compound, symmetry, method, result
monoclinic Sc₂Hf₂Ir₃, "C2/m, #12", PBEsol, unit-cell volume (14 atoms) 261.0 Å³
orthorhombic LiFeZnP₂, "Pccm, #49", r²SCAN, volume of the conventional unit cell (10 atoms) 177.1 Å³; volume per atom 17.71 Å³
tetragonal HfFeGa₅, "P4/mmm, #123", PBEsol, volume of the conventional unit cell (Z = 1) 108.7 Å³
Y2Si3O3N4, P-421m, r²SCAN, cell volume (24 atoms) 282.5 Å³; volume per atom 11.77 Å³
Na2BeSnS4, I-4, r²SCAN, unit cell volume (16 atoms) 359.7 Å³
L10 VPt, -, r²SCAN, unit cell volume 28.08 Å³; number of atoms in the cell 2
Sr3Sc2Cu2O5Se2, I4/mmm, r²SCAN, conventional cell volume (28 atoms) 450.8 Å³
orthorhombic MoP₃, "Pnma, #62", r²SCAN, volume of the conventional unit cell (16 atoms) 258.4 Å³
trigonal In₂Al₄N₃Sb₃, "P3m1, #156", r²SCAN+rVV10, unit cell volume (12 atoms) 223.5 Å³
Pd3Si, Pm-3m, r²SCAN, conventional cell volume (4 atoms) 56.66 Å³
tetragonal K₂CaTa₂O₇, "I4/mmm, #139", MACE-MPA-0 (machine-learned potential), conventional cell volume 352.0 Å³; number of formula units Z 2
orthorhombic KZnInBrCl₃, "Pnma, #62", r²SCAN, volume of the conventional unit cell (Z = 4) 868.6 Å³
monoclinic MoZr₂N, "C2/m, #12", PBEsol, cell volume 130.0 Å³; number of formula units Z 2; volume per atom 16.25 Å³
orthorhombic Ti₅Ag, "Cmmm, #65", PBEsol, cell volume 199.3 Å³; number of formula units Z 2; volume per atom 16.60 Å³
cubic Ba₂CoUO₆, "Fm3̄m, #225", r²SCAN+U, volume of the conventional unit cell (Z = 4) 591.6 Å³
In5Sc3N8, Cmm2, PBEsol, volume of the conventional unit cell 480.1 Å³; number of formula units Z 2; volume per atom 15.00 Å³